First-principles data

Ba2YO3F [P4/nmm], (100) surface, 6.5 Å film
functional: TM
valence band maximum below the vacuum level: 3.51 eV

TiAu4 intermetallic [C2/m]
functional: GGA-PBEsol
remark: without LO-TO splitting
highest optical phonon frequency at Γ: 220 cm⁻¹

K4GeP4S12 [C2/c], (001) surface, terminated by KS over 2 S
functional: r2SCAN+rVV10
theoretical band gap at the surface: 2.44 eV

BaV3O8 [P-1]
functional: HSE
magnitude of the largest V magnetic moment within atomic spheres: 0.78 Bohr magnetons

In2GaZnAu4Ca2 [C222], on the lattice of Ba2Au4ZnGaIn2
functional: GGA-PBEsol
softest optical mode frequency at q = 0 (negative if unstable): 27.23 cm⁻¹

Sr3Mg6In5 intermetallic [Immm]
functional: r²SCAN
electron-phonon coupling strength: 0.57
percentage of the electron-phonon coupling constant λ from the three lowest branches: 23 %
SC transition temperature (Tc): 1.3 K
superconducting critical temperature Tc (anisotropic calculation): 1.5 K
McMillan superconducting critical temperature: 1.6 K
Allen–Dynes Tc: 1.6 K

LiCaAlP2 [P2/m]
functional: r²SCAN
bulk modulus B0: 62 GPa

Cd5S4Se [I-4], (100) surface, 4.6 Å film
functional: r²SCAN
surface energy σ: 0.66 J m⁻²